First-principles data

Sr4ON2 in P2/m | r2SCAN meta-GGA | cell volume per atom: 23 Å3/atom
PtPb2 in I4/mcm, (110) surface | DFT (PBEsol) | workfunction: 3.9 eV
rhombohedral In2Ga2PSb3 in R-3m, neutral gallium on the antimony site (next to 6 Ga), 32-atom cell, from the pure elements | MACE-MPA-0 (machine-learned potential) | formation energy E_f: 0.0 eV
orthorhombic CaPtInSn in Amm2 | r2SCAN meta-GGA | average atomic basin volume of calcium from Bader analysis: 14.2 Å³ | average atomic basin volume of platinum from Bader analysis: 27.4 Å³ | average atomic basin volume of indium from Bader analysis: 23.3 Å³ | average atomic basin volume of tin from Bader analysis: 25.7 Å³
triclinic Bi6Zn3Fe4O24 in P-1 | HSE06 hybrid DFT | maximum absolute site-projected moment within Fe spheres: 3.95 μB | maximum absolute site-projected moment within O spheres: 0.14 μB
Sb17Ge13Te59Se11 glass | r2SCAN+rVV10 (remark: a learned potential made the glass; this method failed its lab check; its conductivities tend to be low) | Allen-Feldman thermal conductivity at 100 K: 0.138 W/m-K | Allen-Feldman thermal conductivity at 150 K: 0.143 W/m-K | Allen-Feldman thermal conductivity at 200 K: 0.145 W/m-K | Allen-Feldman thermal conductivity at 250 K: 0.146 W/m-K | Allen-Feldman thermal conductivity at 400 K: 0.147 W/m-K | Allen-Feldman thermal conductivity at 500 K: 0.147 W/m-K
monoclinic Mg2HgSe3 in C2/m | r2SCAN meta-GGA | cell volume per atom: 22 Å3/atom
Ca2CdAs2 in Cmc21 | r2SCAN+rVV10 and r2SCAN | maximum TSM electromechanical coupling k²: 12.5 % | maximum clamped-film piezoelectric constant e31,f: 1.10 C/m2 | maximum piezoelectric energy-harvesting figure of merit (FOM): 7.0 GPa